Calculated properties

## Ni8Al2As (Immm, orthorhombic)
r²SCAN results
mean Bader effective charge Q_B of Ni: -0.47 e
mean Bader effective charge Q_B of Al: 1.96 e
mean Bader effective charge Q_B of As: -0.16 e

## C14H16N4O3 (P-1, triclinic)
r²SCAN+rVV10 results
mean Bader effective charge Q_B of C: 0.53 e
mean Bader effective charge Q_B of H: 0.09 e
mean Bader effective charge Q_B of O: -1.23 e
mean Bader effective charge Q_B of N: -1.28 e

## YbRuIrGe2 (I-4m2)
r²SCAN results
mean Bader effective charge Q_B of Yb: 1.54 e
mean Bader effective charge Q_B of Ru: -0.49 e
mean Bader effective charge Q_B of Ir: -1.05 e
mean Bader effective charge Q_B of Ge: 0.00 e

## MnFe2Ge3 (Cmmm)
r²SCAN results
mean Bader effective charge Q_B of Mn: 0.37 e
mean Bader effective charge Q_B of Fe: 0.10 e
mean Bader effective charge Q_B of Ge: -0.19 e

## Ni2PtAl (P4/mmm, tetragonal)
r²SCAN results
mean Bader effective charge Q_B of Ni: -0.19 e
mean Bader effective charge Q_B of Pt: -1.71 e
mean Bader effective charge Q_B of Al: 2.09 e

## Au6GaGe (P-1, triclinic)
r²SCAN results
mean Bader effective charge Q_B of Au: -0.22 e
mean Bader effective charge Q_B of Ga: 0.77 e
mean Bader effective charge Q_B of Ge: 0.53 e

## CsEuVS4 (P21/m, monoclinic)
r²SCAN+rVV10 results
mean Bader effective charge Q_B of Cs: 0.83 e
mean Bader effective charge Q_B of Eu: 1.60 e
mean Bader effective charge Q_B of V: 1.58 e
mean Bader effective charge Q_B of S: -1.00 e

## MgWPd6 (P4/mmm, tetragonal)
r²SCAN results
mean Bader effective charge Q_B of Mg: 1.60 e
mean Bader effective charge Q_B of W: 1.17 e
mean Bader effective charge Q_B of Pd: -0.46 e

## Y2MgAl (Fm-3m)
r²SCAN results
mean Bader effective charge Q_B of Y: 1.22 e
mean Bader effective charge Q_B of Mg: 0.24 e
mean Bader effective charge Q_B of Al: -2.68 e

## Cu6Ga2Al (C2/m, monoclinic)
r²SCAN results
mean Bader effective charge Q_B of Cu: -0.26 e
mean Bader effective charge Q_B of Ga: 0.05 e
mean Bader effective charge Q_B of Al: 1.47 e

## Ti6Ni7Zn16 (Fm-3m)
r²SCAN results
mean Bader effective charge Q_B of Ti: 1.19 e
mean Bader effective charge Q_B of Ni: -0.63 e
mean Bader effective charge Q_B of Zn: -0.17 e

## La2In3Si (Pmm2, orthorhombic)
r²SCAN results
mean Bader effective charge Q_B of La: 1.40 e
mean Bader effective charge Q_B of In: -0.60 e
mean Bader effective charge Q_B of Si: -1.01 e